{"compound": "Ca2SnVO6", "space_group": "P21/c", "system": "at T = 300 K", "method": "r2SCAN+U", "lattice thermal conductivity [W/(m K)]": 6.1, "isotopically pure lattice thermal conductivity [W/(m K)]": 6.2, "lattice thermal conductivity in 100 nm grains [W/(m K)]": 4.4, "lattice thermal diffusivity [mm²/s]": 2.2, "isochoric heat capacity [MJ/(m³ K)]": 2.81, "heat capacity weighted anharmonic linewidth percent of frequency": 2.0}
{"compound": "LaScNpO6", "space_group": "P-31c", "method": "r²SCAN", "shear modulus [GPa]": 47.2, "Young's modulus [GPa]": 126, "Poisson ratio": 0.33, "density [g/cm³]": 6.36, "hydrostatic bulk modulus [GPa]": 116, "universal anisotropy index": 0.77}
{"compound": "ordered Mg0.5Zn0.5Se", "space_group": "R3m", "system": "Zn-on-Se antisite, Wyckoff site 3a, x = 0, y = 0, z = 0.13", "method": "r2SCAN+rVV10 with HSE06 band edges", "zero phonon line (electron capture at charge +2) [eV]": 1.43, "relaxation energy (electron capture at charge +2) [eV]": 0.83, "mean phonon energy (electron capture at charge +2) [meV]": 14, "lower bound on the Huang Rhys factor (electron capture at charge +2)": 59.5, "classical barrier to nonradiative capture (electron capture at charge +2) [eV]": 0.11, "emission peak if radiative (electron capture at charge +2) [eV]": 0.60}
{"compound": "Rb5OIBr2", "space_group": "Immm", "method": "r2SCAN+rVV10", "elastic constant (C44) [GPa]": 10.6, "elastic constant (C55) [GPa]": 4.0, "elastic constant (C66) [GPa]": 5.0}
{"compound": "SrRh4Sb12", "space_group": "Im-3", "method": "r²SCAN", "mean Bader basin volume (Sr) [Å³]": 19.8, "mean Bader basin volume (Rh) [Å³]": 19.7, "mean Bader basin volume (Sb) [Å³]": 26.4}
{"compound": "Rh2Au3Zn4", "space_group": "P-3m1", "method": "r²SCAN", "remark": "metallic, and in good metals electrons carry most of the heat", "bulk over shear modulus": 3.18, "longitudinal sound speed [km/s]": 4.15, "transverse sound speed [km/s]": 1.95, "mean sound speed [km/s]": 2.20, "Debye temperature [K]": 267, "minimum lattice thermal conductivity [W/(m K)]": 0.74}
{"compound": "Nb2Ni3Rh3", "space_group": "Pmmm", "method": "r²SCAN", "field gradient Vzz (Nb) [×10²¹ V/m²]": 0.41, "field gradient's asymmetry (Nb)": 0.48, "quadrupole coupling size (Nb) [MHz]": 3.19, "highest NQR line (Nb) [MHz]": 0.522}
{"compound": "Tb3CuSnS7", "space_group": "P63", "system": "S vacancy, Wyckoff 6c, x = 0.08, y = 0.56, z = 0.26", "method": "DD-RSH-CAM", "remark": "further charges may be stable; 4f levels left out", "transition level above valence band (+2/0) [eV]": 1.17, "transition level below conduction band (+2/0) [eV]": 1.79}
{"compound": "TbErW2N6", "space_group": "C2/c", "method": "HSE06", "remark": "4f levels left out", "calculated least direct gap [eV]": 3.57, "calculated band gap with spin-orbit coupling [eV]": 3.33, "calculated least direct gap with spin-orbit coupling [eV]": 3.51}
{"compound": "MnCo", "space_group": "Imma", "method": "r²SCAN", "absorption of a small sphere in water (400 to 700 nm) [μm²/μm³]": 13, "absorption of a small sphere in water (700 to 1350 nm) [μm²/μm³]": 7.0}
{"compound": "Ca2SiO3Cl2", "space_group": "I4/m", "method": "r²SCAN", "electron Frohlich coupling": 2.95, "electron polaron binding [meV]": 142, "electron polaron mass [m_e]": 0.90, "hole Frohlich coupling": 9.49, "mean longitudinal polar phonon [meV]": 46}
{"compound": "zinc-blende GaAs", "space_group": "F-43m", "system": "Cu substituting for Ga", "method": "DD-RSH-CAM", "remark": "further charges may be stable", "emission width at 300 K (hole capture at charge -2) [eV]": 0.27}